Computed values

Calculations on Ag3Cu3Al2 [Pmm2] with DFT (PBE) yield a volume of the conventional unit cell (Z = 1) of 119.6 Å³.

With HSE06 hybrid DFT, we obtain for monoclinic SnSi₄O₉ [#5] a unit cell volume of 312.4 Å³, a number of formula units Z of 2 and a volume per atom of 11.16 Å³.

With DFT (PBEsol), we obtain for monoclinic lead tin sulfide PbSnS₂ [#12] a conventional cell volume (Z = 4) of 394.6 Å³ and a volume per atom of 24.66 Å³.

With RPBE+D4, we obtain for wurtzite AlN [P63mc] a cell volume (4 atoms) of 41.09 Å³ and a volume per atom of 10.27 Å³.

With PET-OMat-S (machine-learned potential), we obtain for monoclinic Bi₃Sb₅P₆Se₂ [#8] a unit-cell volume of 838.0 Å³, a number of atoms in the cell of 32 and a volume per atom of 26.19 Å³.

Calculations on tetragonal iridium germanide Ir₅Ge₇ [#107] with r2SCAN meta-GGA yield a cell volume V of 395.5 Å³ and a number of formula units Z of 2.

Calculations on monoclinic intermetallic Sr₂MgPt₂In₃ [#8] with r2SCAN meta-GGA yield a volume of the conventional unit cell of 392.6 Å³ and a number of formula units Z of 2.

With r2SCAN meta-GGA, we obtain for monoclinic aluminum vanadium oxide AlVO₄ [#14] a unit cell volume of 398.4 Å³ and a number of atoms in the cell of 24.

With r2SCAN+U, we obtain for hexagonal rubidium manganese bromide RbMnBr₃ [#194] a cell volume (10 atoms) of 321.3 Å³ and a volume per atom of 32.13 Å³.

With r2SCAN+U, we obtain for MnFeO3 [R3] a volume of the conventional unit cell (hexagonal axes) of 302.4 Å³ and a number of atoms in the cell of 30.

With r2SCAN+rVV10, we obtain for orthorhombic lithium silver tin selenide LiAgSn₂Se₄ [#42] a cell volume V (32 atoms) of 827.8 Å³.

Calculations on tetragonal BiSO [#139] with DFT (PBEsol) yield a unit cell volume (Z = 4) of 222.3 Å³.